C16H16ClNO3S (#4)
functional: r²SCAN+rVV10
mean Bader charge (C): 0.24 e
mean Bader charge (H): 0.06 e
mean Bader charge (O): -1.20 e
mean Bader charge (N): -1.03 e
mean Bader charge (S): 0.01 e
mean Bader charge (Cl): -0.24 e

YScPt4In2 (P-6m2)
functional: r2SCAN
mean Bader charge (Y): 1.83 e
mean Bader charge (Sc): 1.72 e
mean Bader charge (Pt): -1.22 e
mean Bader charge (In): 0.67 e

Ir1 Mg1 Sc1 Sn1 (#216)
functional: r2SCAN
mean Bader charge (Sc): 1.41 e
mean Bader charge (Mg): 1.56 e
mean Bader charge (Ir): -2.43 e
mean Bader charge (Sn): -0.55 e

Ag1 N1 Sr2 Zn1 (#11)
functional: r2SCAN
mean Bader charge (Sr): 1.39 e
mean Bader charge (Ag): -1.06 e
mean Bader charge (Zn): 0.08 e
mean Bader charge (N): -1.80 e

Fe3 Gd2 Si5 (#128)
functional: r2SCAN
mean Bader charge (Gd): 1.46 e
mean Bader charge (Fe): -0.36 e
mean Bader charge (Si): -0.36 e

K3Li3As2 (R-3m)
functional: r²SCAN+rVV10
mean Bader charge (K): 0.74 e
mean Bader charge (Li): 0.84 e
mean Bader charge (As): -2.38 e

La3 Ni2 O8 Ra1 (#38)
functional: r²SCAN+U
mean Bader charge (Ra): 1.56 e
mean Bader charge (La): 2.12 e
mean Bader charge (Ni): 1.34 e
mean Bader charge (O): -1.32 e

Al6 Cu5 Pd1 (#65)
functional: r2SCAN
mean Bader charge (Pd): -2.39 e
mean Bader charge (Cu): -1.41 e
mean Bader charge (Al): 1.57 e

Ag3 Cu1 S2 (#166)
functional: r²SCAN+rVV10
mean Bader charge (Ag): 0.33 e
mean Bader charge (Cu): 0.40 e
mean Bader charge (S): -0.70 e

In1 Po1 (#160)
functional: r²SCAN+rVV10
mean Bader charge (In): 0.46 e
mean Bader charge (Po): -0.46 e

Ce2 Cs1 O12 P3 (#167)
functional: r2SCAN
mean Bader charge (Cs): 0.92 e
mean Bader charge (Ce): 2.57 e
mean Bader charge (P): 3.89 e
mean Bader charge (O): -1.48 e

Ir1 Ni2 Rh3 (#123)
functional: r2SCAN
mean Bader charge (Ni): 0.19 e
mean Bader charge (Rh): -0.10 e
mean Bader charge (Ir): -0.06 e

Ag2 Al3 Ca2 (#12)
functional: r2SCAN
mean Bader charge (Ca): 1.34 e
mean Bader charge (Ag): -1.61 e
mean Bader charge (Al): 0.18 e

As3 Ba2 Pt1 (#69)
functional: r²SCAN+rVV10
mean Bader charge (Ba): 1.33 e
mean Bader charge (Pt): -0.87 e
mean Bader charge (As): -0.60 e

As2 Ce1 O8 Rb3 (#164)
functional: r²SCAN+U
mean Bader charge (Rb): 0.87 e
mean Bader charge (Ce): 2.23 e
mean Bader charge (As): 2.79 e
mean Bader charge (O): -1.30 e

K1 O2 Pr1 (#166)
functional: r2SCAN
mean Bader charge (K): 0.81 e
mean Bader charge (Pr): 2.11 e
mean Bader charge (O): -1.46 e

Ge3Ir2Te3 (R-3)
functional: r2SCAN
mean Bader charge (Ge): 0.51 e
mean Bader charge (Ir): -0.63 e
mean Bader charge (Te): -0.09 e

Pd5Sn7 (I4mm)
functional: r2SCAN
mean Bader charge (Pd): -0.64 e
mean Bader charge (Sn): 0.45 e

F6 Mg1 Se1 (#14)
functional: r2SCAN
mean Bader charge (Mg): 1.81 e
mean Bader charge (Se): 2.42 e
mean Bader charge (F): -0.71 e

Al3 Ba1 Pt2 (#12)
functional: r2SCAN
mean Bader charge (Ba): 1.29 e
mean Bader charge (Pt): -3.19 e
mean Bader charge (Al): 1.70 e

Cl8 Cs1 Mo1 Tl2 (#10)
functional: r²SCAN+U+rVV10
mean Bader charge (Cs): 0.86 e
mean Bader charge (Tl): 0.97 e
mean Bader charge (Mo): 1.82 e
mean Bader charge (Cl): -0.58 e

Co2RhAl3 (P4/mmm)
functional: r2SCAN
mean Bader charge (Co): -1.96 e
mean Bader charge (Rh): -2.14 e
mean Bader charge (Al): 2.02 e

N4 Sc1 Ti3 (#65)
functional: r2SCAN
mean Bader charge (Sc): 1.78 e
mean Bader charge (Ti): 1.86 e
mean Bader charge (N): -1.84 e

B4 Ni7 O16 U1 (#58)
functional: r²SCAN+U
mean Bader charge (Ni): 1.36 e
mean Bader charge (U): 3.08 e
mean Bader charge (B): 2.41 e
mean Bader charge (O): -1.39 e